* SnCoCa [#129]: HSE06 volume of the conventional unit cell (Z = 2) 144.4 Å³
* Ag₂Y [#139]: PBE volume of the conventional unit cell (6 atoms) 130.3 Å³